DFT results

formula; space group; system; functional; remark; result
FGeO3P; #14; at 300 K; r2SCAN+rVV10; -; "lattice thermal conductivity κ_L 1.7 W/m·K; lattice contribution to thermal conductivity in the isotopically pure limit 1.7 W/m·K; polycrystalline lattice thermal conductivity (100 nm grain size) 1.5 W/m·K; phononic thermal diffusivity 0.86 mm²/s; isochoric heat capacity per unit volume 2.02 MJ/(m³ K); heat-capacity-weighted relative anharmonic linewidth (% of phonon frequency) 3.3"
LiO7P2V; #4; at 600 K; r2SCAN+U; -; "lattice thermal conductivity κ_L 2.7 W/m·K; lattice contribution to thermal conductivity in the isotopically pure limit 2.7 W/m·K; polycrystalline lattice thermal conductivity (100 nm grain size) 2.2 W/m·K; phononic thermal diffusivity 0.91 mm²/s; isochoric heat capacity per unit volume 3.00 MJ/(m³ K); heat-capacity-weighted relative anharmonic linewidth (% of phonon frequency) 3.8"
O5PSrV; #15; at 600 K; r2SCAN+U; -; "phonon thermal conductivity along the a axis 2.3 W/m·K; b-direction phonon thermal conductivity k_ph 2.0 W/m·K; c-axis phonon thermal conductivity k_ph 2.5 W/m·K"
La2MgNiO6; #148; at 600 K; r2SCAN+U; -; "lattice thermal conductivity κ_L 1.8 W/m·K; lattice contribution to thermal conductivity in the isotopically pure limit 1.8 W/m·K; polycrystalline lattice thermal conductivity (100 nm grain size) 1.7 W/m·K; phononic thermal diffusivity 0.52 mm²/s; isochoric heat capacity per unit volume 3.38 MJ/(m³ K); heat-capacity-weighted relative anharmonic linewidth (% of phonon frequency) 5.9"
GaGeLiO4; #148; at 600 K; r²SCAN; -; "phonon thermal conductivity along the a axis 2.9 W/m·K; b-direction phonon thermal conductivity k_ph 2.9 W/m·K; c-axis phonon thermal conductivity k_ph 4.1 W/m·K"
scheelite-type O4SiZr; -; at 600 K; r²SCAN; -; "phonon thermal conductivity along the a axis 8.9 W/m·K; b-direction phonon thermal conductivity k_ph 8.9 W/m·K; c-axis phonon thermal conductivity k_ph 6.0 W/m·K"
N3SiTi4; #194; at 600 K; r²SCAN; "metallic, and in good metals electrons carry most of the heat; by r2SCAN, their part is 20 W/(m K) at 300 K; the lattice part leaves out scattering by electrons, so may be too high"; "lattice thermal conductivity κ_L 7.0 W/m·K; lattice contribution to thermal conductivity in the isotopically pure limit 7.1 W/m·K; polycrystalline lattice thermal conductivity (100 nm grain size) 5.5 W/m·K; phononic thermal diffusivity 2.0 mm²/s; isochoric heat capacity per unit volume 3.53 MJ/(m³ K); heat-capacity-weighted relative anharmonic linewidth (% of phonon frequency) 2.8"
BrOYb; #129; at 300 K; r2SCAN+rVV10; -; "lattice thermal conductivity κ_L 5.9 W/m·K; lattice contribution to thermal conductivity in the isotopically pure limit 6.0 W/m·K; polycrystalline lattice thermal conductivity (100 nm grain size) 4.7 W/m·K; phononic thermal diffusivity 3.2 mm²/s; isochoric heat capacity per unit volume 1.86 MJ/(m³ K); heat-capacity-weighted relative anharmonic linewidth (% of phonon frequency) 1.7"
Cd2HgS2Se; #36; at 300 K; r2SCAN+rVV10; -; "lattice thermal conductivity κ_L 0.91 W/m·K; lattice contribution to thermal conductivity in the isotopically pure limit 0.92 W/m·K; polycrystalline lattice thermal conductivity (100 nm grain size) 0.75 W/m·K; phononic thermal diffusivity 0.61 mm²/s; isochoric heat capacity per unit volume 1.49 MJ/(m³ K); heat-capacity-weighted relative anharmonic linewidth (% of phonon frequency) 3.5"
BaIn2Nd2O7; #136; at 300 K; r²SCAN; -; "lattice thermal conductivity κ_L 2.9 W/m·K; lattice contribution to thermal conductivity in the isotopically pure limit 2.9 W/m·K; polycrystalline lattice thermal conductivity (100 nm grain size) 2.1 W/m·K; phononic thermal diffusivity 1.2 mm²/s; isochoric heat capacity per unit volume 2.34 MJ/(m³ K); heat-capacity-weighted relative anharmonic linewidth (% of phonon frequency) 3.6"
Mn2O8PbSn; #65; at 600 K; r2SCAN+U; -; "phonon thermal conductivity along the a axis 8.2 W/m·K; b-direction phonon thermal conductivity k_ph 5.8 W/m·K; c-axis phonon thermal conductivity k_ph 12 W/m·K"
CrCuO6Te; #102; at 300 K; r²SCAN; -; "lattice thermal conductivity κ_L 13 W/m·K; lattice contribution to thermal conductivity in the isotopically pure limit 13 W/m·K; polycrystalline lattice thermal conductivity (100 nm grain size) 8.4 W/m·K; phononic thermal diffusivity 4.2 mm²/s; isochoric heat capacity per unit volume 2.98 MJ/(m³ K); heat-capacity-weighted relative anharmonic linewidth (% of phonon frequency) 1.3"
SrScSi4N7; P63mc; at 600 K; r²SCAN; -; "phonon thermal conductivity along the a axis 5.7 W/m·K; b-direction phonon thermal conductivity k_ph 5.7 W/m·K; c-axis phonon thermal conductivity k_ph 6.4 W/m·K"
In3GaN4; Cm; at 300 K; r²SCAN; -; "lattice thermal conductivity κ_L 57 W/m·K; lattice contribution to thermal conductivity in the isotopically pure limit 58 W/m·K; polycrystalline lattice thermal conductivity (100 nm grain size) 20 W/m·K; phononic thermal diffusivity 26 mm²/s; isochoric heat capacity per unit volume 2.19 MJ/(m³ K); heat-capacity-weighted relative anharmonic linewidth (% of phonon frequency) 0.32"
AgInTeS; Cc; at 300 K; r2SCAN+rVV10; -; "phonon thermal conductivity along the a axis 0.86 W/m·K; b-direction phonon thermal conductivity k_ph 0.76 W/m·K; c-axis phonon thermal conductivity k_ph 1.1 W/m·K"
CuIn3Sb2Te2; #115; at 300 K; r2SCAN+rVV10; -; "phonon thermal conductivity along the a axis 7.5 W/m·K; b-direction phonon thermal conductivity k_ph 7.5 W/m·K; c-axis phonon thermal conductivity k_ph 5.8 W/m·K"